DFT results

MACE-MPA-0+D3(BJ) (machine-learned potential) predicts that orthorhombic TiS5 (space group Cmcm) has a volume of the conventional unit cell of 492.0 Å³ and a number of formula units Z of 4.
r2SCAN predicts that tetragonal SnBeAg2Se4 (space group I-42m) has a unit-cell volume (Z = 2) of 391.4 Å³ and a volume per atom of 24.46 Å³.
MACE-MPA-0 (machine-learned potential) gives tetragonal ScErP2O8 (space group I-4m2) a cell volume of 276.0 Å³, a number of atoms in the cell of 24 and a volume per atom of 11.50 Å³.
MACE-MPA-0 (machine-learned potential) gives tetragonal NiSO (space group P4/nmm) a unit cell volume (Z = 2) of 86.65 Å³.
rVV10 gives orthorhombic Sn5CdSe6 (space group Pmm2) a unit-cell volume (Z = 1) of 335.2 Å³.
HSE06 predicts that LiCuS (space group P-43m) has a cell volume (12 atoms) of 174.8 Å³.
HSE06 gives TlAuI6 (space group C2/m) a unit cell volume (Z = 2) of 763.2 Å³ and a volume per atom of 47.70 Å³.
PBEsol gives tetragonal ordered Cs1.5K0.5Te (space group P-4m2) a volume of the conventional unit cell (6 atoms) of 323.9 Å³.
PBEsol predicts that Nb2W2Mo (space group Fmm2) has a unit cell volume (20 atoms) of 325.3 Å³ and a volume per atom of 16.26 Å³.
MACE-MPA-0 (machine-learned potential) gives triclinic Au3CuNi2Pt6Co4 (space group P1) a conventional cell volume (16 atoms) of 229.1 Å³.
r²SCAN+rVV10 gives tetragonal SnMgLi2Se4 (space group I-42m) a unit cell volume of 402.6 Å³ and a number of formula units Z of 2.
PBEsol predicts that orthorhombic magnesium monoxide (space group Cmc21) has a unit-cell volume of 94.65 Å³, a number of atoms in the cell of 8 and a volume per atom of 11.83 Å³.
PET-OMat-S+D3(BJ) (machine-learned potential) predicts that triclinic Al2In4As5Sb (space group P1) has a cell volume (12 atoms) of 329.6 Å³.
PBEsol predicts that MgIn2Se2Te2 (space group C2) has a cell volume of 438.3 Å³, a number of formula units Z of 2 and a volume per atom of 31.31 Å³.
r2SCAN gives V5Ni (space group Cmmm) a cell volume of 152.3 Å³, a number of atoms in the cell of 12 and a volume per atom of 12.69 Å³.
PBE+D3(BJ) predicts that NaGaSeTe (space group R3m) (remark: doubtful) has a unit-cell volume (hexagonal axes) of 361.5 Å³, a number of formula units Z of 3 and a volume per atom of 30.12 Å³.
LDA gives Ta2RhCu (space group P4/mmm) a cell volume V of 58.48 Å³ and a number of atoms in the cell of 4.
r2SCAN predicts that pyrite-type platinum dinitride has a volume of the conventional unit cell of 112.0 Å³ and a number of atoms in the cell of 12.
PET-OMat-S (machine-learned potential) predicts that tetragonal CoKNaF4 (space group I4mm) has a cell volume V of 209.4 Å³ and a number of atoms in the cell of 14.
PET-OMat-S (machine-learned potential) predicts that trigonal ordered Cd0.5Hg0.5BeS2 (space group P3m1) has a volume of the unit cell (8 atoms) of 160.8 Å³.
r²SCAN+rVV10 gives Cr3Te2Se2 (space group P-3m1) a conventional cell volume (Z = 1) of 156.5 Å³ and a volume per atom of 22.35 Å³.
PBEsol gives monoclinic MnCr2ZrO8 (space group Cm) a cell volume V (Z = 2) of 280.8 Å³.
r²SCAN+rVV10 predicts that monoclinic GaMoOCl4 (space group C2) has a cell volume (14 atoms) of 317.3 Å³ and a volume per atom of 22.67 Å³.
SevenNet-l3i5+D3(BJ) (machine-learned potential) predicts that orthorhombic calcium difluoride (space group Pmc21) has a cell volume V (Z = 2) of 85.71 Å³.